First-principles data

V₂O₃(SeO₄)₂ (#15)
functional: DFT-r2SCAN
bulk modulus: 36 GPa

MgBePN₃ (#8)
functional: DFT-r2SCAN
bulk modulus: 180 GPa

ZnSO₄·7H₂O (#19)
functional: RPBE, Reuss's bound, as under hydrostatic pressure
bulk modulus: 14 GPa

MgMnSnO₄ (#74)
functional: r²SCAN+U
bulk modulus: 143 GPa